Compound; Symmetry; Case; Method; Result
Ta2FeRh9; P4/mmm; -; r²SCAN; net magnetic moment μ 0.33 μB/atom
CuF₆Sr; R3̄m; -; r²SCAN; "real dielectric function ε_1(633 nm) 3.6; imaginary permittivity ε″ at 633 nm 2.2"
ZrTi4In3; P4/mmm; -; r²SCAN; "ε_2 at 0.5 eV excluding the intraband (Drude) term 61; ε_2 at 0.75 eV excluding the intraband (Drude) term 65; ε_2 at 1 eV excluding the intraband (Drude) term 39; ε_2 at 1.25 eV excluding the intraband (Drude) term 37; ε_2 at 1.5 eV excluding the intraband (Drude) term 24; ε_2 at 2 eV excluding the intraband (Drude) term 20"
C₃₀H₃₂N₆O₂; P1̄; -; r2SCAN+rVV10; cell volume per atom 8.8 Å³ per atom
Rb3LiS2; Ibam; -; HSE06; "calculated smallest direct band-gap energy E_g,dir 3.09 eV; calculated band gap with SOC 3.00 eV"
CdSc2Se4; Fd-3m; (110) surface, ending in half a plane of Sc over Se, from the bulk band edges; HSE06; surface ionization potential (IP) 5.48 eV
Ca₂MnO₆Ta; P1̄; -; r2SCAN+U; CBM effective mass 1.30 m_0
Cr₄V₃; R3̄; -; r2SCAN+SOC; DOS within ~0.4 eV of E_F 0.854 states/eV per atom